DFT results

Mg₃Fe₂Si₃O₁₂ garnet by r²SCAN+U → M_tot 0.00 μB per formula unit
TlCr5S8 in C2/m by r2SCAN → M_tot 0.00 μB per formula unit
Rb6Sr3P4S16 in I-4c2 by r²SCAN+rVV10 → M_tot 0.00 μB per formula unit
AuInTe2 in Ibam by PBEsol → M_tot 0.00 μB per formula unit
hexagonal Nb₅CuSn₃ in P6₃/mcm by r²SCAN+rVV10 → M_tot 0.00 μB per formula unit
tetragonal TmBi₂O₄I in P4/mmm by r²SCAN+rVV10 (remark: 4f moments left out) → M_tot 0.00 μB per formula unit
half-Heusler lithium zinc antimonide by r²SCAN+rVV10 → M_tot 0.00 μB per formula unit
AgCd2InSe4 in Pmn21 by r²SCAN+rVV10 → M_tot 0.00 μB per formula unit
LiAlO2 in I-42d by r2SCAN → M_tot 0.00 μB per formula unit
Ba2Cr4GeSe10 in P-1 by r²SCAN+rVV10 → M_tot 0.00 μB per formula unit
cubic InAlO₂ in Fd3̄m by r2SCAN → M_tot 0.00 μB per formula unit
rhombohedral NaAlSi₃As₂ in R3m by r2SCAN → M_tot 0.00 μB per formula unit
hexagonal ScIr₃B₂ in P6/mmm by PBE → M_tot 0.00 μB per formula unit
tetragonal In₂CoF₄ in I4/mmm by r2SCAN (remark: another spin order may be lower) → M_tot 3.00 μB per formula unit
orthorhombic LuAuAl in Pnma by r2SCAN → M_tot 0.00 μB per formula unit
tetragonal TiNbO₄ in I4̄m2 by PBE → M_tot 0.68 μB per formula unit
hexagonal Na₆ZnS₄ in P6₃mc by r2SCAN → M_tot 0.00 μB per formula unit
tetragonal KPtGa₆ in P4/nbm by r2SCAN → M_tot 0.00 μB per formula unit
tetragonal Y₂FeAl₄Ge₂ in I4/mmm by r2SCAN → M_tot 0.00 μB per formula unit
monoclinic Y₂Mg₂RuIr₄Zn₃ in Pm by r2SCAN (remark: the magnetic order is undecided) → M_tot 0.00 μB per formula unit
tetragonal La₂NiCu₃Si₄ in P4̄m2 by r2SCAN → M_tot 0.00 μB per formula unit
cubic VCu₃ in Pm3̄m by optB88-vdW (remark: another spin order may be lower) → M_tot 3.09 μB per formula unit
NiHfF6 in R-3 by r²SCAN+U → M_tot 0.00 μB per formula unit
orthorhombic gold difluoride (AuF₂) in Cmce by r²SCAN+rVV10 → M_tot 0.00 μB per formula unit
rock-salt lutetium monotelluride in Fm3̄m by r2SCAN → M_tot 0.00 μB per formula unit
rhombohedral Pb₈Te in R3̄m by r2SCAN → M_tot 0.00 μB per formula unit
orthorhombic Pd₂AuSn₆ in Immm by r2SCAN → M_tot 0.00 μB per formula unit
tetragonal PtNi₂Co₃ in P4/mmm by LDA (remark: another spin order may be lower) → M_tot 6.67 μB per formula unit
orthorhombic RbKTe₂ in Pmc2₁ by r²SCAN+rVV10 → M_tot 0.00 μB per formula unit
trigonal ZrCu₂P₂ in P3̄m1 by r2SCAN → M_tot 0.00 μB per formula unit
monoclinic RbNaLi₆Si₈O₂₀ in C2/m by r²SCAN+rVV10 → M_tot 0.00 μB per formula unit
orthorhombic TaTiCo₆ in Pmm2 by vdW-DF-C09 (remark: another spin order may be lower) → M_tot 5.29 μB per formula unit